Within r2SCAN+rVV10, a film of Nb2GaC(0001) on hexagonal CdS(0001)A is found to have a shortest distance across of 2.47 Å and an interface dipole of 0.587 eV.
monoclinic Nd2O2(O2) (C2/m) was studied in r2SCAN (remark: 4f levels left out), where its energy above hull equals 0.0 meV/atom and its density equals 6.69 g/cm³.
GeSi2 (P-3m1) was studied in r2SCAN+rVV10, where its density equals 3.43 g/cm³, its energy above competing phases equals 8 meV/atom and its cohesive energy equals 4.56 eV/atom.
Ta3Mo (C2/m) was studied in r2SCAN, where its shortest distance between two atoms equals 2.743 Å.
rhombohedral LiAl6Si (R-3m) was studied in HSE06, where its calculated band gap equals 0.00 eV.
cubic RbAg3ZrSe4 (P-43m) was studied in r2SCAN + spin-orbit coupling, where its valence split off energy equals 0.053 eV, its valence spin splitting equals 0.00 meV and its conduction spin splitting equals 0.00 meV.
The (10-17) surface of calcite LuBO3 (R-3c) was studied in r2SCAN, where its surface energy equals 1.20 J/m2.
monoclinic Na2BaMnCl8 (P2/m) was studied in r2SCAN+U+rVV10 shifted to the HSE06 gap, where its calculated onset above band gap equals 0.01 eV, its onset of direct absorption at 10 per μm equals 2.20 eV, its direct absorption at 589 nm equals 4.9 per μm and its efficiency of an ideal solar cell 0.5 μm thick by direct absorption equals 29.2 %.
trigonal Hf3S3SeTe2 (P31m) was studied in r2SCAN+D3(BJ) (remark: without LO-TO splitting), where its highest zone-center phonon frequency equals 291 cm-1.
Electrons in Hf2ZrSe6 (C2/m) was studied in r2SCAN + spin-orbit coupling (remark: The undoped crystal's own electrons and holes change the coefficient by 10 μV/K or more up to 10¹⁸ per cm³ at 600 K and up to 10¹⁹ at 900 K, and the second set's often at heavier doping and lower temperature too. Those values hang on the gap, and on giving electrons and holes the same relaxation time. r2SCAN usually makes a gap too narrow. HSE06 gives these bands a gap of 0.77 eV), where its Seebeck coefficient at 600 K (doping 1e+18 per cm³) equals -322 μV/K, its Seebeck coefficient at 600 K (doping 1e+19 per cm³) equals -426 μV/K, its Seebeck coefficient at 600 K (doping 1e+20 per cm³) equals -240 μV/K and its Seebeck coefficient at 600 K (doping 1e+21 per cm³) equals -81 μV/K.
Within r2SCAN+rVV10, monoclinic Rb2Pr2USe6 (C2/m) is found to have a field gradient Vzz (Rb) of -3.72 ×10²¹ V/m², a field gradient's asymmetry (Rb) of 0.15, a quadrupole coupling size (Rb) of 12.0 MHz and a highest NQR line (Rb) of 6.02 MHz.
Within r2SCAN, Th2N2Se (P-3m1) is found to have an energy above hull of 0.0 meV/atom, a cohesive energy of 7.00 eV/atom, a density of 9.32 g/cm³ and a formation energy with spin-orbit coupling of -2.202 eV/atom. As measured, it has a density of 9.43 g/cm³ (Ce2O2S type, X-ray density, X-ray diffraction).
Sr2Pd2Ga3 (C2/m) was studied in r2SCAN, where its nearest neighbours (Pd–Ga) equals 2.55 Å and its nearest neighbours (Sr–Pd) equals 3.09 Å.
hexagonal Xe (P6_3/mmc) (under 4.5 GPa) was studied in r2SCAN+D3(BJ)-ATM+SOC, where its volume equals 41.4 Å³/atom.
Within r2SCAN, orthorhombic TaNbPd4 (Pmmm) is found to have a states at Fermi level with spin-orbit coupling of 0.59 per eV per atom.
Fddd Ag2SeO4(011) on Fd-3m CoCr2O4(110) was studied in r2SCAN+rVV10, where its work of separation equals 1.65 J/m² and its shortest distance across equals 1.96 Å.
Within r2SCAN, the cubic GdRh2 (311) surface (Fd-3m) (terminated by a half layer of Rh, with Gd beneath) is found to have a surface energy of 1.86 J/m2.
orthorhombic YGe3 (Cmcm) (under 4 GPa) was studied in HSE06, where its density of states within about 0.2 eV of the Fermi level equals 0.282 states/eV per atom.
triclinic La6EuOsBr12 (P-1) was studied in r2SCAN+rVV10, where its energy above hull equals 11 meV/atom, its cohesive energy equals 4.66 eV/atom and its density equals 4.84 g/cm³.
Rh(111) on MgGa2O4(001) (spinel structure) was studied in r2SCAN+rVV10, where its spacing equals 2.25 Å.
Ca2Ag2In (C2/c) was studied in r2SCAN, where its elastic constant (C44) equals 19.9 GPa, its elastic constant (C55) equals 26.6 GPa, its elastic constant (C66) equals 16.8 GPa, its elastic constant (C15) equals -6.6 GPa, its elastic constant (C25) equals 0.4 GPa and its elastic constant (C35) equals -4.9 GPa.
Holes in BaSrMgSi2O7 (P21) was studied in r2SCAN + spin-orbit coupling (remark: The holes are so heavy that they may hop rather than move in bands, which the calculation assumes), where its highest power factor over relaxation time (300 K) equals 12 ×10¹⁰ W/(m K² s), its highest power factor over relaxation time (600 K) equals 15 ×10¹⁰ W/(m K² s) and its highest power factor over relaxation time (900 K) equals 15 ×10¹⁰ W/(m K² s).
triclinic Ag4Hg2Si2Te5Se3 (P1) was studied in LDA, where its hole mass (harmonic mean over directions) equals 0.549 m_e.
Cd3PbS4 (Pm-3m) was studied in r2SCAN (remark: doubtful: the cell and its end members may not have kept one structure), where its energy of mixing from PbS and CdS in the Fm-3m structure equals 64.20 meV/atom.